Q: What does HSE give for the Va$_{Hf}$-Va$_{O}$ associate in HfSiO$_{4}$ (space group I4$_{1}$/amd, No. 141) (remark: the host may rearrange around v_Hf–v_O(+3); v_Hf–v_O(+3) may not be converged; shallow levels aren't counted)?
A: The highest stable q is 3 e.

Task: estimate the HSE result for the P$_{Si}$-O$_{i}$ associate in 4H-SiC (remark: shallow levels aren't counted).
Answer: highest stable q 1 e and min. stable charge state -1 e

Q: What does HSE give for the Zr$_{Si}$-Na$_{i}$ associate in α-quartz SiO$_{2}$ (remark: shallow levels aren't counted)?
A: The highest stable q is 1 e.

Q: What does HSE give for the Si$_{C}$-Si$_{C}$ associate in cubic diamond (C) (remark: shallow levels aren't counted)?
A: The highest stable q is 1 e and the min. stable charge state is -2 e.

Task: estimate the HSE result for the Va$_{Al}$-H$_{i}$ associate in alpha-Al$_{2}$O$_{3}$ (remark: the host may rearrange around v_Al–H_i(+2); shallow levels aren't counted).
Answer: highest stable q 2 e

Task: estimate the HSE result for interstitial F next to interstitial F in monoclinic ZrO2 (space group P21/c) (remark: the host may rearrange around F_i–F_i(0); shallow levels aren't counted).
Answer: highest stable q 0 e

Task: estimate the HSE result for the Sn$_{In}$-Va$_{P}$ associate in InP (remark: shallow levels aren't counted).
Answer: highest stable q 2 e and min. stable charge state 0 e

Task: estimate the HSE result for Ga$_{Sb}$ in GaSb (remark: Ga_Sb(0) may not be converged; shallow levels aren't counted).
Answer: highest stable q 0 e